At the r²SCAN+rVV10 level, NpYBr6 [C2] shows a site-projected magnetic moment of Np of 3.75 Bohr magnetons.

According to DFT-r2SCAN, AlFe2 [Immm] has a site-projected magnetic moment of Fe of 2.63 Bohr magnetons and a site-projected magnetic moment of Al of -0.10 Bohr magnetons.